* Sn2In3Au3 (Pmm2, orthorhombic): DFT (r2SCAN) electronic density of states near the Fermi level (within about 0.2 eV) 0.386 states/eV per atom
* IrZrSi (P-62m, hexagonal): hybrid DFT (HSE06) electronic density of states near the Fermi level (within about 0.2 eV) 0.133 states/eV per atom
* Sn2CSi (P-6m2, hexagonal): HSE12s electronic density of states near the Fermi level (within about 0.2 eV) 0.097 states/eV per atom
* YCoAl5 (P4/mmm): hybrid DFT (HSE06) electronic density of states near the Fermi level (within about 0.2 eV) 0.221 states/eV per atom, Hill shear modulus 79.04 GPa, VRH Young's modulus 187.7 GPa, elastic stiffness coefficient c11 217.5 GPa, elastic stiffness coefficient c12 40.40 GPa, elastic stiffness coefficient c13 41.55 GPa
* Al2NiRu4W (R-3m, rhombohedral): HSEsol electronic density of states near the Fermi level (within about 0.2 eV) 0.457 states/eV per atom
* PtIr (P4/nmm, tetragonal): hybrid DFT (HSE06) electronic density of states near the Fermi level (within about 0.2 eV) 0.756 states/eV per atom, ⟨vF⟩ 6.250 10⁵ m/s
* D022 TaAl3 (I4/mmm), -1% biaxial strain in the (100) plane: hybrid DFT (HSE06) electronic density of states near the Fermi level (within about 0.2 eV) 0.103 states/eV per atom, strain-induced change in total energy 3.024 meV atom⁻¹, ⟨σ∥⟩ (tension positive) -3.179 GPa
* SbO2At (Cmcm), -1% biaxial strain in the (001) plane: HSE06+D3(BJ) (remark: doubtful) electronic density of states near the Fermi level (within about 0.2 eV) 0.142 states/eV per atom